First-principles data

Calculations on Bi3 Ga5 O12 (Ia3̄d) with r²SCAN shifted to the HSE06 gap yield an onset of direct absorption at 10 per μm of 4.72 eV, a direct absorption at 589 nm of 0.00 per μm and an efficiency of an ideal solar cell 0.5 μm thick by direct absorption of 0.0 %.
Calculations on Ge1 N2 O1 Si1 (P2₁) with r²SCAN shifted to the HSE06 gap yield a refractive index at long wavelengths of 1.82, an electronic permittivity of 3.30, a refractive index at 589 nm of 1.84, a birefringence at long wavelengths of 0.083, a birefringence at 589 nm of 0.087 and a Abbe number of 51.
With r²SCAN+rVV10, we obtain for Fd-3m Ag2MoO4(110) on C2/c Y2GeO5(20-1) a work of separation of 1.09 J/m², a shortest distance across of 2.10 Å and an interface dipole of 0.509 eV.
With HSE06, we obtain for LiAlMo2N4 (Pnnm) a calculated band gap of 1.23 eV.
Calculations on Cu2 Hf1 S1 Te2 (C2/m) with r²SCAN+D3(BJ) yield a calculated band gap of 0.56 eV.
Calculations on S2 Te1 Y2 (P3̄m1) with r2SCAN yield a lowest optical phonon at the zone centre (negative if imaginary) of 84.81 cm⁻¹, a mean lattice thermal conductivity at 300 K of 3.002 W/(m K), a lattice thermal conductivity across the c axis at 300 K of 2.881 W/(m K), a lattice thermal conductivity along the c axis at 300 K of 3.243 W/(m K) and a mean lattice thermal conductivity at 300 K with a single isotope of each element of 3.032 W/(m K).
Calculations on La1 Pd2 Zn2 (I4/mmm) with r2SCAN yield an absorption of a small sphere in water (400 to 700 nm) of 22 μm²/μm³ and an absorption of a small sphere in water (700 to 1350 nm) of 4.9 μm²/μm³.
With HSE06, we obtain for Cl4 I2 K2 Te1 (I4/m) a calculated least direct gap of 2.85 eV, a calculated band gap with spin-orbit coupling of 2.31 eV and a calculated least direct gap with spin-orbit coupling of 2.67 eV.
Calculations on delafossite ScCuO₂ (R3̄m) (uniaxially strained by -1.6% along [11̄00]) with r²SCAN+D3(BJ)-ATM yield an energy relative to the unstrained cell of 1.927 meV/atom and a uniaxial stress, positive in tension of -3.056 GPa.
Calculations on Mn3 O8 V1 (Cmc2₁) with r²SCAN+U yield a largest spin moment within a sphere of 2.67 μB and a best other order less best altermagnet of -8.5 meV per magnetic atom.
With r2SCAN, we obtain for KBe2Bi2 (I4/mmm) a shear modulus of 15 GPa and a Young's modulus of 40 GPa.
Calculations on At2 O1 Pa1 (R3m) with HSE06 yield a calculated least direct gap of 1.34 eV.